At the r2SCAN+rVV10 level, BeO [F-43m] shows a total magnetic moment of 0.00 μB/formula unit.
At the DFT (r2SCAN) level, orthorhombic C2In3Y7 [#65] shows a total magnetic moment of 0.00 μB/formula unit.
At the DFT (r2SCAN) level, Fe15Pt40Bi [P1] shows a total magnetic moment of 63.28 μB/formula unit.
At the r2SCAN+SOC level, Heusler Co2MnSi shows a total magnetic moment of 5.00 μB/formula unit.
According to DFT (r2SCAN), cubic AlFeRh2 [#225] has a total magnetic moment of 4.53 μB/formula unit.
At the r2SCAN+rVV10 level, rhombohedral lithium thioantimonite [#161] shows a total magnetic moment of 0.00 μB/formula unit.
At the r2SCAN+rVV10 level, SrAu2Ga5 [P4mm] shows a total magnetic moment of 0.00 μB/formula unit.
At the DFT (r2SCAN) level, triclinic NO4Ta3 [#2] shows a total magnetic moment of 0.00 μB/formula unit.
At the optB88-vdW level, trigonal C2Ga2MnV3 [#156] shows a total magnetic moment of 2.56 μB/formula unit.
According to hybrid DFT (HSE06), wakefieldite (yttrium orthovanadate) has a total magnetic moment of 0.00 μB/formula unit.
According to r2SCAN+rVV10, tetragonal BCoLaN [#129] has a total magnetic moment of 0.00 μB/formula unit.
At the DFT (r2SCAN) level, orthorhombic H4Li2Mg [#65] shows a total magnetic moment of 0.00 μB/formula unit.
According to DFT (r2SCAN), tetragonal CoKNiSe2 [#119] has a total magnetic moment of 0.00 μB/formula unit.
At the r2SCAN0 level, orthorhombic Ba16O15Sb [#69] shows a total magnetic moment of 0.00 μB/formula unit.
According to DFT (r2SCAN), trigonal PaTiU [#164] has a total magnetic moment of 0.00 μB/formula unit.
At the DFT (r2SCAN) level, cubic Au3Er3Sb4 [#220] (remark: 4f moments left out) shows a total magnetic moment of 0.00 μB/formula unit.
According to DFT (r2SCAN), hexagonal CrRh3 [#194] (remark: doubtful; other calculations of this phase find no net moment) has a total magnetic moment of 1.61 μB/formula unit.
At the DFT (r2SCAN) level, cadmium metagermanate ilmenite shows a total magnetic moment of 0.00 μB/formula unit.
According to OFR2, tetragonal CoCuNiTi [#99] has a total magnetic moment of 0.41 μB/formula unit.
At the r2SCAN-L level, tetragonal Co2FeNPt [#123] shows a total magnetic moment of 6.21 μB/formula unit.
At the r2SCAN+U level, orthorhombic Al2CoFe3O8 [#20] shows a total magnetic moment of 3.00 μB/formula unit.
According to rVV10, monoclinic Br5IMg2Mn [#8] (remark: another spin order may be lower) has a total magnetic moment of 5.00 μB/formula unit.
According to DFT (r2SCAN), YBe3O3F3 [R3] has a total magnetic moment of 0.00 μB/formula unit.
According to r2SCAN+U+rVV10, cubic barium hexafluorotitanate [#225] has a total magnetic moment of 0.00 μB/formula unit.